Calculated properties

With r²SCAN, we obtain for BaMg4Ge3 (P4/mmm) an imaginary part of the interband dielectric function at 0.5 eV of 2.6, an imaginary part of the interband dielectric function at 0.75 eV of 2.4, an imaginary part of the interband dielectric function at 1 eV of 2.3, an imaginary part of the interband dielectric function at 1.25 eV of 6.7, an imaginary part of the interband dielectric function at 1.5 eV of 13 and an imaginary part of the interband dielectric function at 2 eV of 16.